Computed values

Formula & Symmetry & Functional & Result \\
\hline
YBrClI & No. 2 & DFT (PBEsol) & lowest zone-center optical phonon frequency (negative if imaginary) 44.71 cm^-1 \\
PbCsO6I & No. 149 & DFT (PBEsol) & lowest zone-center optical phonon frequency (negative if imaginary) 52.06 cm^-1; mean electronic dielectric constant ε∞ 3.490; isotropically averaged refractive index n(λ → ∞) 1.868 \\